Au1 O2 Sc1 (space group R3̄m, No. 166) | r²SCAN | static dielectric constant ε0: 14
Ir1 O6 Ru1 Sr1 (space group P312, No. 149) | r²SCAN and HSE06 | static dielectric constant ε0: 15
Ba1 Hg1 Se2 (space group Pmc2₁, No. 26) | r²SCAN and r²SCAN+rVV10 | static dielectric constant ε0: 15
B2 C2 Mg1 (space group Pnnm, No. 58) | r²SCAN | static dielectric constant ε0: 12